GeO₄Sn (space group Cm, #8) by GW (G0W0 from PBEsol) => theoretical VBM–CBM gap 2.98 eV
PaPdSe₃Tl (space group Cmcm, #63) by r²SCAN+rVV10 => energy separation ΔE to the next valence band 0.00 eV
Bi₂Sn₂Te₅ (space group P3̄m1, #164), at T = 300 K by r²SCAN+rVV10 => median mean free path of heat-carrying phonons 13 nm, median group speed of heat-conducting phonon modes 1.1 km/s, median τ of heat-carrying phonons 12 ps
Au₉Nb₂Ti (space group P3̄m1, #164) by r²SCAN+D3(BJ)-ATM => net magnetization 0.63 μB per atom
HgIn₂Te₄ (space group P4̄2m, #111), temperature: 300, mass of: Hg, mass: 89.2 by Boltzmann equation in r²SCAN+rVV10, with Hg's mass set to 89.2 => r2SCAN Boltzmann-transport lattice thermal conductivity κ_lat at 300 K, averaged over x, y and z, with the mass of one element artificially changed 2.26 W/(m·K), lattice thermal conductivity along the most conductive direction at 300 K (BTE, r2SCAN, atomic mass of one element changed) 2.49 W/(m·K), minimum over directions of the lattice thermal conductivity κ_l at 300 K from r2SCAN Boltzmann transport with mass substitution on one element 1.81 W/(m·K), ratio of maximum to minimum directional lattice thermal conductivity at 300 K from the Boltzmann transport equation with r2SCAN and an altered atomic mass for one element 1.37, isotopically pure average lattice thermal conductivity at 300 K (r2SCAN, BTE, one element's mass changed) 2.28 W/(m·K), average phonon linewidth-to-frequency ratio at 300 K from the r2SCAN Boltzmann transport equation with the mass of one element modified 1.87 %
Cu₃EuMn₄O₁₂ (space group Im3̄, #204) by r²SCAN+U => Im ε_inter at ħω = 3 eV 7.3, Im ε_inter at ħω = 5 eV 6.3
La4Cu3Sb8 (space group I-42m) by r²SCAN+rVV10 => unscreened Drude plasma energy 4.52 eV, minimum Drude plasma frequency over polarization directions 1.50 eV, lowest plasmon energy 14.34 eV, solar absorptance at zero transmittance 47 %, light transmittance τ_v of a 10 nm layer 33 %, hyperbolic bandwidth 0.38 eV
rhenium(VII) oxide (space group P2₁2₁2₁, #19) by hybrid DFT (HSE06) => theoretical VBM–CBM gap 4.14 eV
B1 barium telluride, cell and ions relaxed in r2SCAN+rVV10 by an optimally tuned hybrid with spin-orbit coupling => theoretical smallest direct gap 3.13 eV
InN₂TiW (space group Cmcm, #63) by DFT (r2SCAN) => ρ 9.16 g/cc, cohesive energy 5.83 eV atom⁻¹, total DOS at the Fermi energy 0.37 per eV per atom
sodium gallium hydride (space group Cmcm, #63) by DFT (r2SCAN) => theoretical VBM–CBM gap 5.33 eV
CaO₇P₂Pd (space group Imma, #74), Li substitutional on Ca by r²SCAN with HSE06 band edges => E(0/-1) - E_VBM 0.14 eV, E_CBM - E(0/-1) 2.23 eV